First-principles data

Formula  Symmetry  Functional  Result
H$_{2}$O$_{3}$V  C2/c  r²SCAN+U+rVV10  total magnetic moment per atom 0.2 μB/atom
As$_{2}$BeNa$_{2}$Sn  P3m1  r2SCAN  E_above_hull 27 meV per atom; energy of cohesion 2.94 eV per atom; calculated density 3.88 g cm⁻³; formation energy with SOC -0.447 eV per atom